First-principles data

1. MgHfSb (P4/nmm, No. 129), (001) surface plane, 7.3 Å film: r2SCAN+SOC specific surface energy 0.60 J m-2